Computed values

We ran DFT (r2SCAN) on W3Rh2Ir3 [Immm] and found that its hull distance is 58 meV/atom, its cohesive energy is 7.27 eV per atom, its N(EF) is 0.55 per eV per atom, its unrenormalised electronic heat capacity coefficient is 10.40 mJ/(mol K²), its density ρ is 18.98 g/cc and its DFT+SOC formation energy is -0.246 eV per atom.
When tetragonal MnCu3Au12 [P4/mmm] is calculated with DFT (r2SCAN), the hull distance is 24 meV/atom, the cohesive energy is 3.56 eV per atom, the N(EF) is 0.30 per eV per atom, the unrenormalised electronic heat capacity coefficient is 11.4 mJ/(mol K²), the density ρ is 16.56 g/cc and the DFT+SOC formation energy is -0.077 eV per atom.
We ran DFT (r2SCAN) on CaPdP [I41md] and found that its hull distance is 5 meV/atom, its cohesive energy is 4.32 eV per atom, its N(EF) is 0.33 per eV per atom, its unrenormalised electronic heat capacity coefficient is 2.34 mJ/(mol K²) and its density ρ is 4.99 g/cc.
We ran DFT (r2SCAN) on Ti3NiN [Cmcm] and found that its hull distance is 4 meV/atom, its cohesive energy is 5.76 eV per atom, its N(EF) is 0.57 per eV per atom, its unrenormalised electronic heat capacity coefficient is 6.65 mJ/(mol K²) and its density ρ is 5.67 g/cc.
We ran PBEsol+DMFT on cubic HfTaRu2 [Fm-3m] and found that its coefficient of the T-linear term in the electronic heat capacity is 9.056 mJ/(mol K²).
We ran r²SCAN+rVV10 on amorphous Se-Ge-Sb (25 at.% Ge and 15 at.% Sb, balance Se) (remark: a learned potential made the glass) and found that its vibrational entropy at room temperature is 5.02 k_B per atom and its zero-point energy (ZPE) is 25.7 meV/atom.
We ran r²SCAN+rVV10 on tetragonal Ba2CaAg3Bi4 [P-4m2] and found that its hull distance is 32 meV/atom, its cohesive energy is 3.28 eV per atom, its N(EF) is 0.13 per eV per atom, its unrenormalised electronic heat capacity coefficient is 3.1 mJ/(mol K²), its density ρ is 7.99 g/cc and its DFT+SOC formation energy is -0.619 eV per atom.
We ran r²SCAN+rVV10 on Ag2SnSbS4 [Pmn21] and found that its hull distance is 93 meV/atom, its cohesive energy is 3.35 eV per atom, its N(EF) is 0.43 per eV per atom, its unrenormalised electronic heat capacity coefficient is 8.00 mJ/(mol K²), its density ρ is 5.82 g/cc and its DFT+SOC formation energy is -0.227 eV per atom.
We ran DFT (r2SCAN) on tetragonal VAlAsO [P4/nmm] and found that its hull distance is 578 meV/atom, its cohesive energy is 4.65 eV per atom, its N(EF) is 0.38 per eV per atom, its unrenormalised electronic heat capacity coefficient is 3.60 mJ/(mol K²) and its density ρ is 5.16 g/cc.
When cubic LaPt4Sn12 [Im-3] is calculated with DFT (r2SCAN), the hull distance is 8 meV/atom, the cohesive energy is 4.32 eV per atom, the N(EF) is 0.51 per eV per atom, the unrenormalised electronic heat capacity coefficient is 20.2 mJ/(mol K²), the density ρ is 9.21 g/cc and the DFT+SOC formation energy is -0.442 eV per atom.
We ran DFT (r2SCAN) on diamond-cubic Ge and found that its CV at 50 K is 6.3 J/(mol K), its CV at 100 K is 14.0 J/(mol K), its CV at 200 K is 21.0 J/(mol K), its CV at 298 K is 23.0 J/(mol K), its CV at 600 K is 24.4 J/(mol K) and its CV at 1000 K is 24.8 J/(mol K). As measured, it has a heat capacity of 22.5 J/(mol K) (diamond, 273 to 373 K).
When tetragonal MnNi2Rh [I-4m2] is calculated with DFT (r2SCAN), the hull distance is 59 meV/atom, the cohesive energy is 4.65 eV per atom, the N(EF) is 1.01 per eV per atom, the unrenormalised electronic heat capacity coefficient is 9.52 mJ/(mol K²) and the density ρ is 9.47 g/cc.
We ran DFT (r2SCAN) on orthorhombic Sc2Mg3Cu2 [Cmmm] and found that its hull distance is 11 meV/atom, its cohesive energy is 3.15 eV per atom, its N(EF) is 0.63 per eV per atom, its unrenormalised electronic heat capacity coefficient is 10.36 mJ/(mol K²) and its density ρ is 3.49 g/cc.
We ran DFT (r2SCAN) on TiMoGaC [P-6m2] and found that its hull distance is 31 meV/atom, its cohesive energy is 5.75 eV per atom, its N(EF) is 0.48 per eV per atom, its unrenormalised electronic heat capacity coefficient is 4.52 mJ/(mol K²) and its density ρ is 7.06 g/cc.
We ran DFT (r2SCAN) on hexagonal HfFe6Si6 [P6/mmm] and found that its hull distance is 7 meV/atom, its cohesive energy is 5.17 eV per atom, its N(EF) is 0.35 per eV per atom, its unrenormalised electronic heat capacity coefficient is 10.7 mJ/(mol K²), its density ρ is 6.97 g/cc and its DFT+SOC formation energy is -0.368 eV per atom.
We ran r²SCAN+rVV10 on cubic PbSe2 [Pa-3] and found that its CV at 50 K is 44.7 J/(mol K), its CV at 100 K is 62.1 J/(mol K), its CV at 200 K is 70.8 J/(mol K), its CV at 298 K is 72.9 J/(mol K), its CV at 600 K is 74.4 J/(mol K) and its CV at 1000 K is 74.7 J/(mol K).
When orthorhombic CuZn5 [Pmma] is calculated with DFT (r2SCAN), the hull distance is 8 meV/atom, the cohesive energy is 1.93 eV per atom, the N(EF) is 0.17 per eV per atom, the unrenormalised electronic heat capacity coefficient is 2.40 mJ/(mol K²) and the density ρ is 8.05 g/cc.
When monoclinic Ge2MoO7 [P2_1/c] is calculated with PET-MAD, harmonic, on a structure that the potential relaxed and DFT didn't, the upper edge divided by lower edge of the lowest-frequency gap in the phonon spectrum computed with a machine-learning force field (1 without a gap) is 1.06, the vibrational zero-point energy calculated with a machine learning force field is 78.0 meV/atom and the MLIP vibrational entropy S_vib at 298 K is 161 J/(mol K).
When monoclinic La4NSe2S [P2/m] is calculated with r²SCAN+rVV10, the hull distance is 37 meV/atom, the cohesive energy is 5.90 eV per atom, the N(EF) is 0.44 per eV per atom, the unrenormalised electronic heat capacity coefficient is 8.40 mJ/(mol K²) and the density ρ is 6.34 g/cc.
When InPO4 [I41/amd] is calculated with DFT (PBEsol), the constant-pressure heat capacity at room temperature is 102.66 J/(mol K), the entropy at 298.15 K is 101.82 J/(mol K), the zero-frequency electronic refractive index (directional average) is 1.864 and the linear birefringence (e-ray index minus o-ray index) is 0.072. In the lab, InPO4 (orthorhombic, Cmcm) shows a refractive index of 1.623 (greatest principal value).
When tetragonal MnNi2 [I4_1/amd] is calculated with r²SCAN, harmonic, at constant volume, the r2SCAN harmonic phonon heat capacity at 298 K is 68.7 J/(mol K).
We ran DFT (r2SCAN) on NbFe2Pd9 [P4/mmm] and found that its hull distance is 0.0 meV/atom, its cohesive energy is 4.65 eV per atom, its N(EF) is 0.28 per eV per atom, its unrenormalised electronic heat capacity coefficient is 7.8 mJ/(mol K²) and its density ρ is 10.93 g/cc.
When Ba2Ga3Ge5 [P-4m2] is calculated with DFT (r2SCAN), the hull distance is 114 meV/atom, the cohesive energy is 3.55 eV per atom, the N(EF) is 0.28 per eV per atom, the unrenormalised electronic heat capacity coefficient is 6.6 mJ/(mol K²) and the density ρ is 6.07 g/cc.
When Ca2Bi2O2S3 [C2/m] is calculated with DFT (r2SCAN), the S_vib at 50 K is 34.2 J/(mol K), the S_vib at 100 K is 97.2 J/(mol K), the S_vib at 200 K is 205.2 J/(mol K), the S_vib at 298 K is 282.6 J/(mol K), the S_vib at 600 K is 430.2 J/(mol K) and the S_vib at 1000 K is 543.6 J/(mol K).
When rhombohedral Rb6(AsF6)F6 [R-3] is calculated with DFT (r2SCAN), the hull distance is 73 meV/atom, the cohesive energy is 3.52 eV per atom, the N(EF) is 0.61 per eV per atom, the unrenormalised electronic heat capacity coefficient is 27.4 mJ/(mol K²) and the density ρ is 2.96 g/cc.
When orthorhombic LaPd [Cmcm] is calculated with DFT (r2SCAN), the heat capacity at constant pressure (T = 300 K) is 51.2 J/(mol K), the specific heat capacity at room temperature is 0.209 J/(g K) and the electronic contribution to the heat capacity is 1.0 J/(mol K).
We ran DFT (r2SCAN) on tetragonal Sc3RuZn2 [P4/mmm] and found that its hull distance is 0.0 meV/atom, its cohesive energy is 4.07 eV per atom, its N(EF) is 0.60 per eV per atom, its unrenormalised electronic heat capacity coefficient is 8.52 mJ/(mol K²) and its density ρ is 5.70 g/cc.
We ran PBEsol+DMFT on Hf3NiC [Cmcm] and found that its coefficient of the T-linear term in the electronic heat capacity is 8.610 mJ/(mol K²).
When LaCuSeS [P21/c] is calculated with DFT (r2SCAN), the CV at 50 K is 36.4 J/(mol K), the CV at 100 K is 68.8 J/(mol K), the CV at 200 K is 89.6 J/(mol K), the CV at 298 K is 94.8 J/(mol K), the CV at 600 K is 98.4 J/(mol K) and the CV at 1000 K is 99.2 J/(mol K).
When monoclinic MnAlB [C2/m] (+1.2% biaxial strain parallel to (001)) is calculated with PBEsol+DMFT, the coefficient of the T-linear term in the electronic heat capacity is 3.876 mJ/(mol K²).
We ran PBEsol+DMFT on tetragonal Sc3CoAg2 [P4/mmm] (constrained to the Sc3CoCu2 lattice) and found that its coefficient of the T-linear term in the electronic heat capacity is 11.316 mJ/(mol K²).
We ran DFT (r2SCAN) on orthorhombic Mg2Ag5In2 [Amm2] and found that its hull distance is 53 meV/atom, its cohesive energy is 2.60 eV per atom, its N(EF) is 0.17 per eV per atom, its unrenormalised electronic heat capacity coefficient is 3.51 mJ/(mol K²) and its density ρ is 8.05 g/cc.